First-principles data

Task: estimate the r2SCAN+U result for Cu2AsO4 in I4_1/amd.
Answer: site moments (Cu) 0.38 μB and site moments (O) 0.06 μB

Task: estimate the r²SCAN result for NbWCr2 in Fm-3m.
Answer: site moments (Nb) -0.21 μB, site moments (W) -0.27 μB and site moments (Cr) 0.61 μB

Task: estimate the r²SCAN result for BaAg2VSeS3 in P1.
Answer: site moments (V) 0.96 μB and site moments (Se) -0.03 μB

Task: estimate the r²SCAN result for TaFe2Rh in P4/mmm.
Answer: site moments (Ta) -0.52 μB, site moments (Fe) 2.39 μB and site moments (Rh) 0.10 μB

Q: What does r2SCAN+U give for LiY2CrO6 in P21/c?
A: The site moments (Cr) is 0.95 μB.

Q: What does r²SCAN give for Pu3Pd4 in R-3?
A: The site moments (Pu) is 4.87 μB.

Q: What does r²SCAN give for USiSe in I4/mmm?
A: The site moments (U) is 2.03 μB, the site moments (Si) is -0.05 μB and the site moments (Se) is -0.06 μB.

Task: estimate the r²SCAN result for Y2Sc4Ge3O2 in I4/mmm.
Answer: site moments (Y) 0.06 μB and site moments (Sc) 0.05 μB

Q: What does r²SCAN give for Ni9CuZn2 in P4/mmm?
A: The site moments (Cu) is 0.06 μB.

Task: estimate the r²SCAN result for CdCrPa2O8 in I-4.
Answer: site moments (Cr) 1.53 μB

Task: estimate the r²SCAN result for Y12Co6Ag in Im-3.
Answer: site moments (Y) 0.14 μB, site moments (Co) -0.91 μB and site moments (Ag) 0.18 μB

Task: estimate the r2SCAN+U+rVV10 result for TlMoH2Br8 in P-1.
Answer: site moments (Tl) -0.21 μB and site moments (Mo) 1.55 μB

Q: What does r²SCAN give for NiPd3Zn in C2/c?
A: The site moments (Ni) is 0.98 μB.

Experimentally, NaCrS2 (R-3m) has an ordered moment of 2.48 μB (for Cr, powder neutron diffraction).
Q: What does r²SCAN give for O3-type NaCrS2 in R-3m?
A: The site moments (Cr) is 2.82 μB and the site moments (S) is -0.06 μB.

Q: What does r²SCAN give for Zr3PdAl3Ge2 in P-62m?
A: The site moments (Zr) is 0.13 μB.

Q: What does r2SCAN+U give for Rb2PuBr4F2 in P-1?
A: The site moments (Pu) is 3.49 μB.